Formula & Space group & System & Theory & Result & measured \\
\hline
Ga$_{2}$MgAs$_{2}$ & R-3m, no. 166 & - & r²SCAN & compression modulus 66 GPa & - \\
Rh$_{2}$TiW$_{3}$ & Fmm2, no. 42 & - & PET-MAD-S 1.6 (machine-learned potential) & frequency of the lowest Γ-point optical mode (negative values denote imaginary frequencies) 79.83 1/cm & - \\
TiNH & F-43m, no. 216 & - & HSE & theoretical direct band gap 1.413 eV & - \\
Cd$_{2}$MgCaTe$_{4}$ & Pmn2$_{1}$, no. 31 & - & HSE & cell volume per atom 37.2 Å³ per atom & - \\
Sn$_{3}$GaPt$_{2}$Sr$_{2}$ & Cm, no. 8 & - & r²SCAN & average interband ε₂ between 800 and 2500 nm 26 & - \\
Sr$_{3}$Po$_{2}$Se & P-3m1, no. 164 & - & r2SCAN+rVV10 & nearest-neighbour Sr–Se distance 3.20 Å; nearest-neighbour Sr–Po distance 3.37 Å & - \\
In$_{2}$CuCo$_{2}$ & I4/mmm, no. 139 & -2.4% axial strain in the [100] direction & PBEsol+SOC & net magnetization 0.59 μB/atom & - \\
BaSrMgAsP & Cmc21 & - & r2SCAN+rVV10 and r2SCAN & electron–LO-phonon coupling constant α$_{e}$ 0.999; electron polaron binding energy E$_{p}$ 28 meV; polaron-renormalized electron effective mass 0.45 m₀; Fröhlich electron-phonon coupling parameter for holes 1.22; hole polaron binding energy 34 meV; hole effective mass including the polaron correction 0.72 m₀ & - \\
BaCl$_{2}$·H$_{2}$O & Pnma, no. 62 & - & r²SCAN & heat of formation -2.00 eV/atom & formation enthalpy -278.4 kcal/mol for BaCl2(H2O) (298 K) \\
Nb$_{5}$Te$_{2}$ & I4/mmm, no. 139 & - & vdW-DF3-opt1 & heat of formation -0.22 eV/atom & - \\
Pd$_{3}$Sr$_{2}$P$_{3}$ & Immm, no. 71 & p-type carriers & HSE06+SOC & thermoelectric power at 900 K and a carrier density of 1e+18 cm⁻³ -2 uV/K; thermoelectric power at 900 K and a carrier density of 1e+19 cm⁻³ -2 uV/K; thermoelectric power at 900 K and a carrier density of 1e+20 cm⁻³ -3 uV/K; thermoelectric power at 900 K and a carrier density of 1e+21 cm⁻³ -4 uV/K & - \\
Si$_{2}$BP & I-42d, no. 122 & 300 K & r²SCAN & cubic-to-harmonic force ratio in percent at classical thermal displacements 13; % of heat-carrying phonon scattering from 4ph processes 4; percentage of lattice thermal conductivity from wave-like tunnelling 0.00 & - \\